Calculated properties

[GGA-PBEsol] InTl2 in I4/mmm: crystallographic density Dx = 10.53 g cm⁻³, mean nearest-neighbour (NN) spacing = 3.346 angstrom, lattice parameter along the a axis = 3.346 angstrom, c-axis length = 14.75 angstrom, ⟨dNN⟩ (Tl site, 13-fold coordination) = 3.510 angstrom
[r2SCAN+U] La2NiMnO6 in P21/c, (10-1) surface, ending in O over O and O: sphere-integrated magnetic moment of the topmost manganese atoms = 2.62 μ_B, sphere-integrated magnetic moment of the topmost nickel atoms = 1.62 μ_B
[r2SCAN+rVV10] PbHgPaBr6 in P-31c: magnitude of the Pa spin magnetic moment with spin-orbit coupling = 0.90 μ_B, total spin magnetic moment with spin-orbit coupling = 0.94 μB per formula unit
[r²SCAN] YNi2Ge2 in I4/mmm: volume-normalised absorption cross-section of a small spherical particle in water over 400–700 nm = 20 μm²/μm³, volume-normalised absorption cross-section of a small spherical particle in water over 700–1350 nm = 8.8 μm²/μm³
[HSE] orthorhombic Pt3Si, silicon-site arsenic (As_Si), 1/8 substitution: substitution energy = 1.85 eV
[r2SCAN+rVV10] SnMoS4 in Cm: crystallographic density Dx = 4.616 g cm⁻³, mean nearest-neighbour (NN) spacing = 2.449 angstrom, lattice parameter along the a axis = 11.95 angstrom, lattice parameter b = 3.378 angstrom, c-axis length = 6.192 angstrom, conventional unit cell angle β = 99.11 deg
[r²SCAN] YNb6Sn6 in P6/mmm: intraband plasma frequency = 2.17 eV, √⟨v_F²⟩ = 4.66 ×10⁵ m/s, ρ·λ = 51.6 ×10⁻¹⁶ Ω m², plasma frequency along the direction where it is lowest = 1.89 eV, maximum plasma frequency = 2.30 eV, figure of merit ρλ along the optimal transport axis = 46.5 ×10⁻¹⁶ Ω m²
[r²SCAN] V2TaSn in Cmcm, (001)-plane biaxial strain: -0.75%: DOS within ~0.2 eV of EF = 0.784 states/eV per atom, E(ε) − E(0) = 1.882 meV/atom, average of the two in-plane principal stresses (tension taken as positive) = -2.325 GPa
[r²SCAN] NdCrS3 in Pnma: volume = 19.2 Å³/atom
[vdW-DF3-opt2] Mn2SiO4 in Pnma (remark: in its own antiferromagnetic order): net magnetization = 0.00 Bohr magnetons per atom
[r2SCAN+U+rVV10 shifted to the HSE06 gap] ScCrO2Br2 in Pmm2: energy at which direct absorption first reaches 1 per micrometre = 3.19 eV, calculated absorption onset energy minus bandgap = 0.24 eV, energy at which direct absorption first reaches 10 per micrometre = 4.25 eV, direct optical absorption coefficient α at λ = 589 nm = 0.00 per μm, theoretical maximum power conversion efficiency of a 0.5 μm thick solar cell from direct absorption = 2.6 %
[r2SCAN+rVV10 shifted to the HSE06 gap] Cs8OCl3F3 in R-3m: energy at which direct absorption first reaches 1 per micrometre = 3.08 eV, calculated absorption onset energy minus bandgap = 0.08 eV, energy at which direct absorption first reaches 10 per micrometre = 3.54 eV, direct optical absorption coefficient α at λ = 589 nm = 0.00 per μm, theoretical maximum power conversion efficiency of a 0.5 μm thick solar cell from direct absorption = 3.5 %
[HSE] Rb2Nd2PaSe6 in C2/m (remark: 4f levels left out): calculated VBM–CBM gap = 2.04 eV
[r²SCAN] SrMgAg2Au4 in R-3m: g(EF) = 0.34 per eV per atom
[r²SCAN] BaCuInSn2 in Imm2: shear elastic modulus = 27.3 GPa, modulus of elasticity in tension = 69.6 GPa, Poisson ratio (ν) = 0.28, crystallographic density Dx = 6.89 g cm⁻³, bulk modulus −V(∂P/∂V) = 51.7 GPa, universal anisotropy factor AU = 0.28
[r2SCAN+rVV10] Pm-3m ScAl3(100) on P42/mnm ZnF2(110) (remark: this method failed a lab check: work of separation): work of separation (WoS) = 1.05 J/m²
[r2SCAN shifted to the HSE06 gap + SOC] tetrarooseveltite (bismuth arsenate): energy at which direct absorption first reaches 1 per micrometre = 4.00 eV, calculated absorption onset energy minus bandgap = 0.11 eV, energy at which direct absorption first reaches 10 per micrometre = 4.28 eV, direct optical absorption coefficient α at λ = 589 nm = 0.00 per μm, theoretical maximum power conversion efficiency of a 0.5 μm thick solar cell from direct absorption = 0.0 %
[r²SCAN] Ca2IrPtZn in Imm2: lightness in the CIE L*a*b* color space = 74, CIELAB a* = 1, CIELAB b* = 4, chroma (C*ab) = 4
[r2SCAN+rVV10] HoZrSb (001) in I4/mmm, top layer Ho, then Sb: mean of the two principal surface stresses (tension positive) = -0.8 N/m
[GGA-PBEsol] ordered ZnS0.6Te0.4 in C2: ⟨ε∞⟩ = 7.462, orientationally averaged refractive index in the long-wavelength limit = 2.732
[r2SCAN with HSE06 band edges] RbNa2TmF6 in R3, Mg on Na's site, site 3a at 0 0 0.22, in the growth that favours it most (remark: further charges may be stable): defect formation energy of the +1 charge state for EF at the valence band edge = -6.70 eV, defect formation energy of the 0 charge state for EF at the valence band edge = 0.74 eV, defect formation energy of the -1 charge state for EF at the valence band edge = 9.28 eV
[r2SCAN+rVV10] Sr4As2O in I4/mmm: calculated smallest direct band-gap energy Eg,dir = 1.58 eV
[r²SCAN] Y3MgAlS7 in P63 (remark: signs depend on the cell's orientation): ionic part of the EO coefficient r33 = 0.68 pm/V, ionic part of the EO coefficient r13 = -1.19 pm/V, ionic part of the EO coefficient r51 = -0.51 pm/V, ionic part of the EO coefficient r41 = 0.00 pm/V
[r2SCAN+rVV10 with HSE06 band edges] Cu2HgSiTe3S in Cm, mercury-site lanthanum (La_Hg), optimal growth conditions for forming the defect: E_form (EF at midgap) = 1.81 eV